Computed values

Calculations on Ba1 O20 V8 (space group P2) with r²SCAN+U yield a D$_{calc}$ of 3.16 g/cm^3 and an energy relative to the most stable decomposition products of 38 meV atom⁻¹.
With DFT-r2SCAN, we obtain for Cu(OH)F (space group Pc) a D$_{calc}$ of 4.59 g/cm^3 and a cohesion energy of 3.77 eV atom⁻¹.
Calculations on Bi1 K1 Ni3 S2 (space group R-3m) with DFT-r2SCAN yield a D$_{calc}$ of 5.97 g/cm^3, an energy relative to the most stable decomposition products of 225 meV atom⁻¹, a cohesion energy of 3.63 eV atom⁻¹ and an electronic density of states at the Fermi level N(E$_{F}$) of 0.34 per eV per atom.
With DFT-PBEsol, we obtain for B1 Fe1 Ti1 (space group Pnma) a D$_{calc}$ of 6.24 g/cm^3 and an electronic density of states at the Fermi level N(E$_{F}$) of 0.57 per eV per atom.
With r²SCAN+rVV10, we obtain for F1 O2 V1 (space group P2$_{1}$/c) a D$_{calc}$ of 3.63 g/cm^3, an energy relative to the most stable decomposition products of 57 meV atom⁻¹ and a cohesion energy of 5.49 eV atom⁻¹.
Calculations on Be8 Ni1 (space group I4/mmm) with DFT-r2SCAN yield a D$_{calc}$ of 2.98 g/cm^3, an energy relative to the most stable decomposition products of 52 meV atom⁻¹, a cohesion energy of 4.01 eV atom⁻¹ and an electronic density of states at the Fermi level N(E$_{F}$) of 0.20 per eV per atom.
Calculations on As1 H2 K1 O4 (space group Fdd2) with r²SCAN+rVV10 yield a D$_{calc}$ of 2.95 g/cm^3, an energy relative to the most stable decomposition products of -27 meV atom⁻¹ and a cohesion energy of 4.01 eV atom⁻¹. Measurements on As1 H2 K1 O4 (I-42d) find a density of 2.9 g/cm³.
With DFT-r2SCAN, we obtain for Sc2CuGa3 (space group I-42d) a D$_{calc}$ of 5.41 g/cm^3, an energy relative to the most stable decomposition products of 107 meV atom⁻¹ and an electronic density of states at the Fermi level N(E$_{F}$) of 0.09 per eV per atom.
Calculations on Au3 Na5 (space group I4/mcm) with DFT-r2SCAN yield a D$_{calc}$ of 6.36 g/cm^3, a cohesion energy of 2.24 eV atom⁻¹ and an electronic density of states at the Fermi level N(E$_{F}$) of 0.29 per eV per atom.
Calculations on Ir2 Th1 Zn3 (space group P6/mmm) with DFT-r2SCAN yield a D$_{calc}$ of 13.01 g/cm^3, a cohesion energy of 4.62 eV atom⁻¹ and an electronic density of states at the Fermi level N(E$_{F}$) of 0.45 per eV per atom.
Calculations on P1 S2 Si1 Zr2 (space group P-4m2) with r²SCAN+rVV10 yield a D$_{calc}$ of 5.02 g/cm^3, an energy relative to the most stable decomposition products of 18 meV atom⁻¹, a cohesion energy of 5.85 eV atom⁻¹ and an electronic density of states at the Fermi level N(E$_{F}$) of 0.30 per eV per atom.
Calculations on Ac2 Ni1 O6 Tc1 (space group P2$_{1}$/c) with r²SCAN+U yield a D$_{calc}$ of 9.10 g/cm^3 and an energy relative to the most stable decomposition products of -29 meV atom⁻¹.
With DFT-r2SCAN, we obtain for molysite (FeCl$_{3}$) (space group R-3) a D$_{calc}$ of 2.76 g/cm^3, an energy relative to the most stable decomposition products of -71 meV atom⁻¹ and a cohesion energy of 3.23 eV atom⁻¹. As measured, it has a density of 2.898 g/cm³ (298 K) and a cohesive energy of 1180.8 kJ/mol, or 3.0595 eV per atom (298 K).
Calculations on Na3 Nb1 O4 (space group P2/c) (spin-unpolarized) with DFT-r2SCAN yield a D$_{calc}$ of 3.90 g/cm^3 and a cohesion energy of 5.06 eV atom⁻¹. Experiment gives Na3 Nb1 O4 (cubic) a density of 3.83 g/cm³.
With DFT-r2SCAN, we obtain for Li1 Rh1 Se2 (space group P3m1) a D$_{calc}$ of 5.62 g/cm^3, an energy relative to the most stable decomposition products of 72 meV atom⁻¹ and a cohesion energy of 3.81 eV atom⁻¹.
With DFT-r2SCAN, we obtain for Cs2ThO3 (space group C2/m) a D$_{calc}$ of 6.75 g/cm^3, an energy relative to the most stable decomposition products of -6 meV atom⁻¹ and a cohesion energy of 5.33 eV atom⁻¹. Experiment gives Cs2ThO3 (cubic) a density of 6.349 g/cm³ (theoretical (X-ray) density).
With r²SCAN+rVV10, we obtain for Ge1 Te3 Tl3 (space group P-1) (spin-unpolarized) a D$_{calc}$ of 7.33 g/cm^3 and a cohesion energy of 2.92 eV atom⁻¹. Measurements on Ge1 Te3 Tl3 (triclinic, P-1) find a density of 7.68 g/cm³ (X-ray density).
With r²SCAN+rVV10, we obtain for Br1 In1 Se1 (space group P3m1) a D$_{calc}$ of 4.78 g/cm^3, an energy relative to the most stable decomposition products of 58 meV atom⁻¹ and a cohesion energy of 3.07 eV atom⁻¹. Experimentally, Br1 In1 Se1 (CdCl2 type, R-3m) has a density of 5.11 g/cm³ (experimental density, not X-ray).
Calculations on As1 Ga1 with DFT-PBEsol yield a D$_{calc}$ of 5.296 g/cm^3, an average nearest-neighbor distance ⟨d$_{NN}$⟩ of 2.451 angstrom, an a of 5.661 angstrom and a ⟨d$_{NN}$⟩ (As site, 4-fold coordination) of 2.451 angstrom. Experimentally, As1 Ga1 (F-43m) has a density of 5.32 g/cm³ (cubic, 298 K) and a = 5.653 Å (zincblende, table headed low temperature).
With DFT-r2SCAN, we obtain for I1 O2 Ta1 (space group Cmcm) a D$_{calc}$ of 7.15 g/cm^3, an energy relative to the most stable decomposition products of -18 meV atom⁻¹ and a cohesion energy of 6.07 eV atom⁻¹.
Calculations on Cl1 N1 Th1 (space group P4/nmm) with DFT-r2SCAN yield a D$_{calc}$ of 7.98 g/cm^3, an energy relative to the most stable decomposition products of -318 meV atom⁻¹ and a cohesion energy of 6.45 eV atom⁻¹.
With DFT-r2SCAN, we obtain for Au1 Dy1 Si1 (space group P6$_{3}$mc) a D$_{calc}$ of 10.49 g/cm^3, an energy relative to the most stable decomposition products of -19 meV atom⁻¹ and an electronic density of states at the Fermi level N(E$_{F}$) of 0.40 per eV per atom.
With r²SCAN+U+rVV10, we obtain for Mn7Cl12 (space group R-3m) a D$_{calc}$ of 3.12 g/cm^3 and an energy relative to the most stable decomposition products of 47 meV atom⁻¹.
With DFT-r2SCAN, we obtain for Ag1 Si3 Th2 (space group Imm2) a D$_{calc}$ of 8.49 g/cm^3, a cohesion energy of 5.39 eV atom⁻¹ and an electronic density of states at the Fermi level N(E$_{F}$) of 0.486 per eV per atom.
Calculations on quadruple perovskite CaCu$_{3}$Mn$_{4}$O$_{12}$ with DFT-r2SCAN yield a D$_{calc}$ of 5.76 g/cm^3, an energy relative to the most stable decomposition products of -8 meV atom⁻¹ and a cohesion energy of 4.85 eV atom⁻¹.
Calculations on Nb1 O6 Re1 (space group P4) with r²SCAN+U yield a D$_{calc}$ of 5.59 g/cm^3 and an energy relative to the most stable decomposition products of 7 meV atom⁻¹.
Calculations on Bi2 Cs1 F7 (space group P-3m1) with r²SCAN+rVV10 yield a D$_{calc}$ of 7.14 g/cm^3, an energy relative to the most stable decomposition products of 84 meV atom⁻¹ and a cohesion energy of 3.90 eV atom⁻¹.
Calculations on Au3 Rb2 Tl1 (space group Pmma) with HSEsol yield a D$_{calc}$ of 9.26 g/cm^3 and an energy relative to the most stable decomposition products of -30 meV atom⁻¹.
Calculations on C1 Cs4 N2 Pt1 (space group P4/mmm) (spin-unpolarized) with DFT-r2SCAN yield a D$_{calc}$ of 5.36 g/cm^3 and a cohesion energy of 3.53 eV atom⁻¹.
With DFT-r2SCAN, we obtain for Cu2 La1 Li1 P2 (space group P-3m1) a D$_{calc}$ of 5.73 g/cm^3, an energy relative to the most stable decomposition products of -55 meV atom⁻¹, a cohesion energy of 4.26 eV atom⁻¹ and an electronic density of states at the Fermi level N(E$_{F}$) of 0.05 per eV per atom.
With DFT-r2SCAN, we obtain for Li2AuF6 (space group C2/m) a D$_{calc}$ of 5.54 g/cm^3, an energy relative to the most stable decomposition products of 53 meV atom⁻¹ and a cohesion energy of 3.33 eV atom⁻¹.
Calculations on F1 La1 O5 Ti2 (space group Pnma) with DFT-r2SCAN yield a D$_{calc}$ of 4.98 g/cm^3, an energy relative to the most stable decomposition products of 7 meV atom⁻¹ and a cohesion energy of 6.78 eV atom⁻¹.